With r2SCAN+rVV10, we obtain for monoclinic CuGeSe₃ [C2/m] a Cu 3d partial density of states at the Fermi level per eV per Cu atom of 0.48, a Ge 4s partial density of states at the Fermi level per eV per Ge atom of 0.027, a Ge 4p partial density of states at the Fermi level per eV per Ge atom of 0.051 and a Se 4p partial density of states at the Fermi level per eV per Se atom of 0.47. With r2SCAN+U, we obtain for SrAmVO4 [I4mm] a Sr 4d partial density of states at the Fermi level per eV per Sr atom of 0.029, an Am 6d partial density of states at the Fermi level per eV per Am atom of 0.053, an Am 5f partial density of states at the Fermi level per eV per Am atom of 2.55, a V 3d partial density of states at the Fermi level per eV per V atom of 0.91 and an O 2p partial density of states at the Fermi level per eV per O atom of 0.13.